DFT results

At the HSE level, ordered Hf$_{0.5}$Ti$_{0.5}$O$_{2}$ in Cmmm, no. 65 shows a net magnetic moment μ of 0.0 Bohr magnetons per atom.
According to revPBE, Nb5Ge3 in I4/mcm has a net magnetic moment μ of 0.0 Bohr magnetons per atom.
At the r²SCAN level, Fe4Ni15Si in P4/mmm shows a net magnetic moment μ of 1.1 Bohr magnetons per atom.
According to r²SCAN, Ni$_{4}$PtMn in Cmmm, no. 65 has a net magnetic moment μ of 1.2 Bohr magnetons per atom.